First-principles data

Nb-Ni-Al compound NbNi2Al8 [Immm, No. 71]; r2SCAN+rVV10; cell volume V: 323.0 Å³; number of atoms in the cell: 22; volume per atom: 14.68 Å³
Ag-Sn compound AgSn3 [R-3m, No. 166]; HSE06; cell volume V (hexagonal axes): 310.1 Å³; number of formula units Z: 3
AlB3O6 [I41md]; PBE; unit cell volume: 1551 Å³; number of atoms in the cell: 40
NaLiNb2O6 (sodium lithium niobium oxide) [R3, No. 146]; PBE; conventional cell volume (hexagonal axes, 30 atoms): 370.6 Å³
AlGaMgS3Se [P1, No. 1]; PBEsol; volume of the unit cell (7 atoms): 157.2 Å³
MnGa2Se4 (manganese gallium selenide) [I-42m, No. 121]; HSE06; unit cell volume (14 atoms): 354.7 Å³; volume per atom: 25.34 Å³
cubic antiperovskite Ca3NSb; MACE-MPA-0 (machine-learned potential); cell volume: 115.4 Å³; number of atoms in the cell: 5; volume per atom: 23.07 Å³
CoAl2SO8 [Cmmm]; PBEsol; unit cell volume (Z = 2): 204.8 Å³; volume per atom: 8.532 Å³
Cu5InO4 (copper indium oxide) [P21/c, No. 14]; r²SCAN; unit cell volume (80 atoms): 1006 Å³; volume per atom: 12.57 Å³
LiZnF3 (lithium zinc fluoride) [Pnma, No. 62]; PBE; unit-cell volume: 215.5 Å³; number of atoms in the cell: 20; volume per atom: 10.77 Å³
TaWV2Ge2 [P4mm]; mBEEF; conventional cell volume (Z = 1): 86.81 Å³
UAl3 [Pm-3m]; PBE; unit cell volume (4 atoms): 78.00 Å³
Pb4Se3Te [P4/mmm, No. 123]; HSE06; conventional cell volume (8 atoms): 245.8 Å³; volume per atom: 30.73 Å³
Cd2ZnCuSc3Si2 [Amm2, No. 38]; PBEsol; cell volume: 312.4 Å³; number of formula units Z: 2
In2BiBr (indium bismuth bromide) [P-6m2, No. 187]; rev-vdW-DF2; unit cell volume (Z = 2): 299.9 Å³
Ti2Si3 (titanium silicide) [P63/mmc, No. 194]; PBEsol; cell volume (Z = 2): 160.6 Å³; volume per atom: 16.05 Å³
Sc-Pd-Zn compound Sc2PdZn [P4/mmm, No. 123]; r²SCAN; conventional cell volume: 72.58 Å³; number of atoms in the cell: 4; volume per atom: 18.15 Å³
Rb3NbSe4 (rubidium niobium selenide) [I-43m, No. 217]; PET-OMat-S (machine-learned potential); unit-cell volume: 606.8 Å³; number of atoms in the cell: 16; volume per atom: 37.93 Å³
HgCuAgGeS4 [I-4, No. 82]; PET-MAD-S 1.6 (machine-learned potential); unit cell volume: 343.5 Å³; number of atoms in the cell: 16
Ca2Sn3O8 [C2/m]; r²SCAN; volume of the conventional unit cell (Z = 2): 360.4 Å³
Y2BiSe (yttrium bismuth selenide) [Fd-3m, No. 227]; PBEsol; volume of the conventional unit cell (64 atoms): 1695 Å³
CuGaTiTe3 (copper gallium titanium telluride) [P21/m, No. 11]; r2SCAN+rVV10; volume of the unit cell: 295.2 Å³; number of formula units Z: 2; volume per atom: 24.60 Å³
Sr2MnSnO6 (strontium manganese tin oxide) [I4/m, No. 87]; PET-OMat-S (machine-learned potential); unit cell volume (Z = 2): 252.4 Å³
Y2Fe3Al [R-3m]; r²SCAN; unit cell volume (hexagonal axes): 315.2 Å³; number of formula units Z: 3; volume per atom: 17.51 Å³
ScVB2O6 [R-3, No. 148]; r²SCAN; volume of the unit cell (hexagonal axes, 30 atoms): 284.7 Å³
Cr4V2C3N3 [P3m1, No. 156]; PBEsol; volume of the unit cell: 97.76 Å³; number of formula units Z: 1; volume per atom: 8.146 Å³
Sb2TeSe2 [Pnma, No. 62]; r2SCAN+rVV10; conventional cell volume: 586.6 Å³; number of atoms in the cell: 20
Fe9Se8 (iron selenide) [Fm-3m, No. 225]; PBEsol (remark: doubtful); unit cell volume (68 atoms): 1106 Å³; volume per atom: 16.27 Å³
ZrNbN2 (zirconium niobium nitride) [P-1, No. 2]; SevenNet-0 (machine-learned potential); cell volume (Z = 2): 92.81 Å³
Sr4SnP (strontium tin phosphide) [P4/mmm, No. 123]; MS2; unit cell volume: 221.8 Å³; number of atoms in the cell: 6
Si; PBEsol; unit-cell volume: 161.0 Å³; number of atoms in the cell: 8
Sc2InAlN4 (scandium indium aluminum nitride) [P4/mmm, No. 123]; SevenNet-0 (machine-learned potential); cell volume V: 90.08 Å³; number of formula units Z: 1